Simulation summary

Task: estimate the DFT-r2SCAN result for the lanthanum niobium nitride La3Nb2N6 (I4/mmm, no. 139).
Answer: calculated density 6.81 g/cc, signed distance to the hull of all other phases (positive above) -208 meV/atom, E_coh per atom 6.41 eV atom⁻¹ and total DOS at the Fermi energy 0.17 per eV per atom

Q: What does r²SCAN+D3(BJ) give for La4Te3SeCl4 (Fmm2, no. 42)?
A: The calculated density is 4.464 g/cc, the mean NN distance is 2.923 Å, the a is 8.927 Å, the length of lattice vector b is 12.31 Å, the c-axis lattice parameter is 15.70 Å and the mean Se–neighbor distance (4 nearest neighbors) is 3.034 Å.

Q: What does DFT-r2SCAN give for the zinc beryllium oxide Zn2BeO3 (Cc, no. 9)?
A: The calculated density is 5.28 g/cc, the signed distance to the hull of all other phases (positive above) is 49 meV/atom and the E_coh per atom is 4.58 eV atom⁻¹.

Task: estimate the DFT-r2SCAN result for the Nb-Ta-Mo-Ti compound Nb6Ta3Mo2Ti (Immm, no. 71).
Answer: calculated density 10.62 g/cc, mean NN distance 2.807 Å, a 4.607 Å, length of lattice vector b 6.546 Å, c-axis lattice parameter 13.90 Å and mean Mo–neighbor distance (8 nearest neighbors) 2.812 Å

Task: estimate the DFT-r2SCAN result for Ti2Ni-type PdMg2.
Answer: calculated density 4.74 g/cc, signed distance to the hull of all other phases (positive above) -5 meV/atom, E_coh per atom 3.04 eV atom⁻¹ and total DOS at the Fermi energy 0.36 per eV per atom

Q: What does DFT-r2SCAN give for NiPd3O8 (P-3m1)?
A: The calculated density is 6.12 g/cc, the signed distance to the hull of all other phases (positive above) is 34 meV/atom and the E_coh per atom is 3.83 eV atom⁻¹.

Q: What does DFT-r2SCAN give for MgSbO3 (R-3)?
A: The calculated density is 5.234 g/cc, the mean NN distance is 2.034 Å, the a is 5.461 Å, the c-axis lattice parameter is 14.30 Å and the average of the 6 shortest interatomic distances from the Sb site is 2.148 Å.

Task: estimate the DFT-r2SCAN result for the Mg-Fe-Ir compound MgFeIr2 (Fm-3m, no. 225).
Answer: calculated density 13.83 g/cc, signed distance to the hull of all other phases (positive above) 16 meV/atom, E_coh per atom 5.44 eV atom⁻¹ and total DOS at the Fermi energy 0.32 per eV per atom

Task: estimate the DFT-r2SCAN result for the manganese aluminum silicide Mn18Al27Si8 (P4mm, no. 99) (spin-paired calculation).
Answer: calculated density 4.84 g/cc, E_coh per atom 3.75 eV atom⁻¹ and total DOS at the Fermi energy 1.04 per eV per atom

Q: What does r²SCAN+rVV10 give for AgPSe3 (C2/m, no. 12) (remark: elastically unstable)?
A: The calculated density is 5.32 g/cc.

Q: What does DFT-r2SCAN give for the thallium gallium oxide TlGaO3 (P63/mmc, no. 194)?
A: The calculated density is 8.68 g/cc, the signed distance to the hull of all other phases (positive above) is 28 meV/atom and the E_coh per atom is 4.06 eV atom⁻¹.

Task: estimate the r²SCAN+rVV10 result for melt-quenched amorphous As39S61 (remark: a learned potential made the glass).
Answer: mass density (ρ) 3.07 g/cc

Q: What does DFT-r2SCAN give for half-Heusler PdYbSb?
A: The calculated density is 9.40 g/cc.

Task: estimate the DFT-r2SCAN result for the sodium lithium selenide Na3LiSe2 (P-4m2, no. 115).
Answer: calculated density 2.693 g/cc, mean NN distance 2.845 Å, a 4.670 Å, c-axis lattice parameter 6.612 Å and average of the 8 shortest interatomic distances from the Se site 2.861 Å

Task: estimate the DFT-r2SCAN result for the tantalum cobalt boride TaCo3B2 (P63/mmc, no. 194).
Answer: calculated density 10.93 g/cc, signed distance to the hull of all other phases (positive above) 42 meV/atom, E_coh per atom 6.13 eV atom⁻¹ and total DOS at the Fermi energy 0.49 per eV per atom

Task: estimate the DFT-r2SCAN result for the magnesium mercury zinc sulfide Mg2HgZnS4 (I-42m, no. 121).
Answer: calculated density 4.07 g/cc, signed distance to the hull of all other phases (positive above) 29 meV/atom and E_coh per atom 3.26 eV atom⁻¹

Q: What does r²SCAN+rVV10 give for melt-quenched amorphous 64Al2O3-24.6SiO2-11.4Y2O3 (mol%) (remark: a learned potential made the glass)?
A: The mass density (ρ) is 3.368 g/cc, the Young's modulus is 133.451 GPa, the average cation coordination number is 4.738, the average bond length is 1.886 Å and the ΔE_form is -3.269 eV atom⁻¹.

Task: estimate the DFT-r2SCAN result for GaCu2BS4 (I-4, no. 82).
Answer: calculated density 4.289 g/cc, mean NN distance 2.076 Å, a 5.138 Å, c-axis lattice parameter 9.851 Å and average of the 4 shortest interatomic distances from the Ga site 2.286 Å

Task: estimate the DFT (LDA) result for MgRhB4 (Cmmm).
Answer: calculated density 5.20 g/cc, signed distance to the hull of all other phases (positive above) 63 meV/atom and total DOS at the Fermi energy 0.16 per eV per atom

Task: estimate the DFT-r2SCAN result for the barium zinc tungsten telluride BaZnW2Te6 (P-1, no. 2).
Answer: calculated density 6.78 g/cc, signed distance to the hull of all other phases (positive above) 77 meV/atom, E_coh per atom 3.84 eV atom⁻¹ and total DOS at the Fermi energy 0.09 per eV per atom

Q: What does r²SCAN+U give for molybdic oxide (Ama2, no. 40)?
A: The calculated density is 4.59 g/cc and the signed distance to the hull of all other phases (positive above) is 35 meV/atom.
Experiment gives MoO3 (molybdite, Pnma) a density of 4.71 g/cm³ (299 K, X-ray density).

Q: What does r²SCAN+rVV10 give for the Ta-Cr compound TaCr2 (Fd-3m, no. 227)?
A: The calculated density is 11.64 g/cc, the signed distance to the hull of all other phases (positive above) is 44 meV/atom, the E_coh per atom is 5.24 eV atom⁻¹ and the total DOS at the Fermi energy is 0.81 per eV per atom.
When TaCr2 (C14, P63/mmc) is measured, the density is 11.2 g/cm³.

Q: What does DFT-r2SCAN give for Ca3NiN (Cmcm)?
A: The calculated density is 3.05 g/cc, the signed distance to the hull of all other phases (positive above) is 214 meV/atom, the E_coh per atom is 3.51 eV atom⁻¹ and the total DOS at the Fermi energy is 0.41 per eV per atom.

Q: What does r²SCAN+rVV10 give for IrP2O5 (Cmcm, no. 63)?
A: The calculated density is 5.56 g/cc, the signed distance to the hull of all other phases (positive above) is 424 meV/atom and the E_coh per atom is 5.08 eV atom⁻¹.